First-principles data

DFT (r2SCAN) predicts that orthorhombic LaPd$_2$In$_5$ in Immm has an optical absorption per unit volume of a small spherical particle in water between 400 and 700 nm of 15 μm²/μm³ and an optical absorption per unit volume of a small spherical particle in water between 700 and 1350 nm of 4.2 μm²/μm³.

DFT (r2SCAN) gives orthorhombic Zr$_2$NiC in Cmcm an optical absorption per unit volume of a small spherical particle in water between 400 and 700 nm of 14 μm²/μm³ and an optical absorption per unit volume of a small spherical particle in water between 700 and 1350 nm of 5.7 μm²/μm³.